P1 Ru1 Sr1 Zn1 (P4/nmm, no. 129) | r2SCAN meta-GGA | average net Bader charge per Sr atom 1.38 e | average net Bader charge per Ru atom -0.18 e | average net Bader charge per Zn atom -0.48 e | average net Bader charge per P atom -0.72 e
SrMgRu2O8 (P-3m1) | r2SCAN meta-GGA | molecular-field ordering temperature 19 K | Curie-Weiss temperature θ_CW -58 K | bandwidth of spin-wave excitations 9.9 meV | maximum spin-wave velocity 6.4 km s⁻¹ | min. magnon speed 0.44 km s⁻¹